First-principles data

We ran r2SCAN with HSE06 band edges on a Se dopant on a P site in triclinic ruthenium tetraphosphide (Wyckoff 2i, x = 0.18, y = 0.16, z = 0.78, growth conditions giving the defect its lowest formation energy) (remark: further charges may be stable) and found that its charge-state +1 formation energy (E_F at the VB maximum) is -0.13 eV and its charge-state 0 formation energy (E_F at the VB maximum) is 1.78 eV.